| compound | symmetry | functional | remark | total spin moment per formula unit [μB] |
|---|---|---|---|---|
| trigonal BaZn2As2 | P-3m1 | PBE | - | 0.00 |
| monoclinic Hf3Ti2CrN6 | Pm | LDA | another spin order may be lower | 1.68 |
| Cr2TaZrC4 | P2/m | PBEsol | not the ground state | 2.86 |
| beta-selenium dioxide | - | r2SCAN+rVV10 | - | 0.00 |
| NaGdTi2O6 | Cmc21 | r²SCAN | - | 0.00 |
| rhombohedral barium nitride hydride | R-3m | r2SCANh | - | 0.00 |
| Na2Mo6Se3S3 | P-3 | r2SCAN+rVV10 | - | 0.00 |
| tetragonal Cs2HBr | P4/mmm | r2SCAN+rVV10 | - | 0.00 |
| romanechite-type Na2Mn5O10 | - | r2SCAN+U | - | 5.00 |
| rhombohedral Ni2HfTiO6 | R3 | LDA+U | another spin order may be lower | 4.0 |
| EuB6 | Pm-3m | PBE | - | 0.00 |
| ZrCo5Zn7 | Imm2 | r²SCAN | - | 7.91 |
| cubic Co3SnN | Pm-3m | r²SCAN | - | 3.6 |
| rhombohedral CoPtF6 | R-3 | revM11 | - | 3.00 |
| tetragonal Tl2Zn5Te6 | P-4m2 | r2SCAN+rVV10 | - | 0.00 |
| monoclinic Ba2Pd3PtTl2In2 | Pm | r²SCAN | - | 0.00 |
| trigonal Ba2Pb(TeO3)3 | P3 | r2SCAN+rVV10 | - | 0.00 |
| LiCaPtIn | F-43m | r²SCAN | - | 0.00 |
| orthorhombic cesium aluminate | Cmce | r²SCAN | - | 0.00 |
| tetragonal Cs2CaF4 | I4/mmm | r2SCAN0 | - | 0.00 |
| ScHf5Nb2Mn8Fe3 | P-6m2 | r²SCAN | - | 4.67 |
| rhombohedral PtFe | R-3m | WC | - | 3.15 |
| tetragonal MnPd | P4/mmm | EV93 | not the ground state | 4.42 |
| full-Heusler Ru2VSi | - | r²SCAN | the magnetic order is undecided | 0.00 |
| tetragonal cesium neptunate | I4/mmm | r²SCAN | - | 0.00 |
| hexagonal Rb3Co2F9 | P63/mmc | PBE+U | another spin order may be lower | 8.01 |
| 4H-strontium manganite | - | r2SCANh | not the ground state | 3.0 |
| rhombohedral Ru2SeS3 | R-3 | r2SCAN+rVV10 | - | 0.00 |
| CsRbSiTe3 | P21/c | r2SCAN+rVV10 | - | 0.00 |
| CrNi12Cu3 | P4/mmm | r²SCAN | - | 6.01 |
| trigonal CrTi4NbN6 | P-3m1 | LDA | another spin order may be lower | 1.89 |
| rhombohedral MnAl2GeO6 | R3 | HISS | other calculations of this phase find no net moment | 5.0 |